formula, space group, case, functional, remark, result, lab value
"amorphous O-Zr (33.3 at.% Zr, balance O)", -, "Mg atom occupying a Zr site, avg. over sites", hybrid DFT (HSE06), this method failed its lab check; a learned potential made the glass, (−/0) defect level above the top of the valence band 2.02 eV; (−/0) defect level below the bottom of the conduction band 3.19 eV; (2−/−) defect level above the top of the valence band 1.08 eV; (2−/−) defect level below the bottom of the conduction band 4.13 eV; (2−/0) defect level above the top of the valence band 1.55 eV; (2−/0) defect level below the bottom of the conduction band 3.66 eV, -
Sr6Au2N3Cl, P-3m1, -, DFT (r2SCAN), -, DOS effective mass m_d* of the conduction band 1.2 m₀; effective conduction band density of states (300 K) 3.4e+19 cm⁻³; energy difference between the first and second conduction bands 0.18 eV; valence-band hole effective mass 18 m₀; effective hole mass for density of states calculations 28 m₀; N_v at 300 K 3.6e+21 cm⁻³, -
Sc3Pd3Ge2Si, P-62m, -, DFT (r2SCAN), -, Sc 3d partial density of states at the Fermi level per eV per Sc atom 0.70; Pd 4d partial density of states at the Fermi level per eV per Pd atom 0.44; Ge 4s partial density of states at the Fermi level per eV per Ge atom 0.024; Ge 4p partial density of states at the Fermi level per eV per Ge atom 0.39; Si 3p partial density of states at the Fermi level per eV per Si atom 0.59, -
KTlMnBr4, P21/m, -, r2SCAN+U+rVV10 shifted to the HSE06 gap, -, index of refraction for b-polarized light (589 nm) 1.89; refractive index at 589 nm nearly parallel to a* 1.92; n(589 nm) at 7° from c 1.95, -
S, Pnnm, "+2.4% biaxial strain in the (010) plane, other dimensions held", GW (G₀W₀@r2SCAN), -, computed VBM–CBM gap 3.81 eV, "unstrained S (orthorhombic, Fddd): band gap 2.6 eV"
Zr3SiO8, I-42m, -, DFT (r2SCAN), -, conduction-band Fröhlich electron–phonon coupling constant 3.06; binding energy of the electron polaron 240 meV; effective mass of the electron polaron 3.3 m₀; Fröhlich electron-phonon coupling parameter for holes 3.77; polaron binding energy E_p (holes) 299 meV; m* (hole polaron) 6.1 m₀, -
SrIrAl3, Imma, -, DFT (r2SCAN), -, interband ε_2 averaged over 800–2500 nm 15, -
HfZrGa, Fmmm, 300 K, DFT (r2SCAN), -, third- to second-order force ratio F_3/F_2 in percent at classical thermal displacements 14; percentage contribution of four-phonon processes to the scattering of heat-carrying phonons 6; wave-like tunneling share of κ_L in percent 1, -
Zn3BeTe4, I-42m, F atom occupying a Te lattice site, hybrid DFT (HSE06), -, (−/+) defect level above the top of the valence band 1.42 eV; (−/+) defect level below the bottom of the conduction band 1.36 eV; (2−/−) defect level above the top of the valence band 2.24 eV; (2−/−) defect level below the bottom of the conduction band 0.55 eV; (3−/2−) defect level above the top of the valence band 2.66 eV; (3−/2−) defect level below the bottom of the conduction band 0.12 eV, -
LaMnCuC, P4/nmm, -, r2SCAN with spin–orbit coupling, -, anisotropy constant K 0.79 MJ/m³; anisotropy energy E_ani 0.31 meV per magnetic atom, -
amorphous Fe51B32Co17, -, -, DFT (r2SCAN), a learned potential made the glass, specific mass 7.32 g cm⁻³, -
amorphous Ge46Te54 oxide, -, -, r2SCAN+rVV10, a learned potential made the glass; this method failed its lab check; its conductivities tend to be low, thermal conductivity at 100 K from Allen-Feldman theory 0.301 W/m·K; thermal conductivity at 150 K from Allen-Feldman theory 0.383 W/m·K; thermal conductivity at 200 K from Allen-Feldman theory 0.438 W/m·K; thermal conductivity at 250 K from Allen-Feldman theory 0.478 W/m·K; thermal conductivity at 400 K from Allen-Feldman theory 0.546 W/m·K; thermal conductivity at 500 K from Allen-Feldman theory 0.569 W/m·K, -